In<sub>2</sub>B<sub>4</sub>PSb<sub>5</sub> (Cm) by PET-OMat-S (machine-learned potential) → volume of the unit cell (Z = 2) 527.7 Å³
Y-Co-Bi compound Y<sub>6</sub>CoBi<sub>2</sub> (P-62m) by r²SCAN → unit-cell volume (9 atoms) 250.6 Å³, volume per atom 27.85 Å³
Nb-Ti-Ni compound Nb<sub>2</sub>TiNi (P4mm) by r²SCAN → conventional cell volume 63.51 Å³, number of atoms in the cell 4
La-Ni-Cu-Zn compound LaNiCuZn (R3m) by HSE06 → unit-cell volume (hexagonal axes) 227.7 Å³, number of atoms in the cell 12
cobalt nitride Co<sub>2</sub>N (Pbcn) by r²SCAN → unit cell volume 106.2 Å³, number of formula units Z 4, volume per atom 8.851 Å³
barium magnesium antimonide BaMg<sub>2</sub>Sb<sub>2</sub> (P-3m1) by r²SCAN → unit cell volume 162.8 Å³, number of formula units Z 1
Hf2N2Te (C2/c) by r²SCAN → cell volume (Z = 4) 375.4 Å³
potassium gallium hydride K<sub>3</sub>GaH<sub>6</sub> (Fm-3m) by PET-OMAD-S (machine-learned potential) → conventional cell volume (40 atoms) 607.2 Å³
Sc-Ag-Al compound Sc<sub>5</sub>Ag<sub>4</sub>Al (P4/mmm) by PBEsol → conventional cell volume 192.9 Å³, number of atoms in the cell 10
Ca2Br7Cl (P1) by r²SCAN → unit cell volume 312.9 Å³, number of formula units Z 1, volume per atom 31.29 Å³
copper mercury manganese oxide CuHgMn<sub>2</sub>O<sub>6</sub> (C2/m) by HSEsol → unit cell volume 279.8 Å³, number of atoms in the cell 20
sodium manganese rhodium selenide Na<sub>2</sub>MnRh<sub>2</sub>Se<sub>6</sub> (C2/m) by r²SCAN → unit cell volume (Z = 2) 485.1 Å³
Ce3Pm4YN8 (R-3m) by r²SCAN → volume of the conventional unit cell (hexagonal axes, 48 atoms) 777.6 Å³
scandium indium gallium oxide ScInGa<sub>2</sub>O<sub>6</sub> (R3) by PBE → conventional cell volume (hexagonal axes) 338.3 Å³, number of formula units Z 3
Pb2Hg6Se4Te3S (Fmm2) by HSE06 → volume of the conventional unit cell 2152 Å³, number of formula units Z 4
indium tantalum oxide InTaO<sub>4</sub> (Cmmm) by PET-OMat-S (machine-learned potential) → unit cell volume (Z = 2) 153.7 Å³
Mn<sub>2</sub>Sb<sub>2</sub>O<sub>5</sub> (P-3m1) by rev-vdW-DF2 → cell volume 122.9 Å³, number of formula units Z 1
Zr-Ti-Hg compound Zr<sub>3</sub>Ti<sub>3</sub>Hg<sub>2</sub> (R32) by vdW-DF-C09 → cell volume V (hexagonal axes) 451.8 Å³, number of formula units Z 3, volume per atom 18.82 Å³
γ-VH<sub>2</sub> (Fm-3m) by PW91 → volume of the conventional unit cell (12 atoms) 74.70 Å³
TiNbN (P3m1) by PET-OMat-S (machine-learned potential) → unit cell volume 39.51 Å³, number of atoms in the cell 3
vanadium technetium fluoride VTcF<sub>6</sub> (R-3) by HSE06+D3 → unit cell volume (hexagonal axes, 24 atoms) 321.8 Å³
ordered AlP<sub>0.8</sub>Sb<sub>0.2</sub> (R3m) by r²SCAN → unit cell volume (hexagonal axes, 30 atoms) 663.0 Å³
TiNiSi-type AlPdY by r²SCAN → conventional cell volume 237.7 Å³, number of atoms in the cell 12
Si<sub>7</sub>C (P-43m) by PET-MAD-S 1.6 (machine-learned potential) → cell volume (Z = 1) 137.9 Å³